Computed values

Task: estimate the PET-MAD-S 1.6 (machine-learned potential) result for AgMo (Cmme).
Answer: mean atomic volume 16.6 Å3/atom